DFT results

TaVCo [Amm2]; DFT-r2SCAN; total DOS at the Fermi energy calculated with SOC 0.88 per eV per atom; cohesive energy Ec including the spin-orbit interaction 5.77 eV/atom
Fe2 Sb1 [I4/mmm, no. 139]; DFT-r2SCAN; total DOS at the Fermi energy calculated with SOC 0.44 per eV per atom
Ba2 O4 Ta1 [I4/mmm, no. 139]; DFT-r2SCAN; total DOS at the Fermi energy calculated with SOC 0.30 per eV per atom
Lu2Os2Si2C [C2/m]; DFT-r2SCAN; total DOS at the Fermi energy calculated with SOC 0.25 per eV per atom; cohesive energy Ec including the spin-orbit interaction 6.59 eV/atom
Ca2Pt4Ge3Sb [P-4m2]; DFT-r2SCAN; total DOS at the Fermi energy calculated with SOC 0.39 per eV per atom
Cs1 Cu1 Sb1 Se3 [P2_1/m, no. 11]; r2SCAN+rVV10; total DOS at the Fermi energy calculated with SOC 0.58 per eV per atom
NbNi2TeSe2 [P21/m]; r2SCAN+rVV10; total DOS at the Fermi energy calculated with SOC 0.38 per eV per atom
Al1 Au2 Mg8 [Imm2, no. 44]; DFT-r2SCAN; total DOS at the Fermi energy calculated with SOC 0.29 per eV per atom
Mo1 S6 Ta2 [Cm, no. 8]; r2SCAN+rVV10; total DOS at the Fermi energy calculated with SOC 0.46 per eV per atom
Ca3Pd2Au2Ge4 [Immm]; DFT-r2SCAN; total DOS at the Fermi energy calculated with SOC 0.47 per eV per atom
Ge1 La6 Pt3 [P2_1/m, no. 11]; DFT-r2SCAN; total DOS at the Fermi energy calculated with SOC 0.94 per eV per atom
Mg1 Pt2 Sc1 Sr1 [I-4m2, no. 119]; DFT-r2SCAN; total DOS at the Fermi energy calculated with SOC 0.43 per eV per atom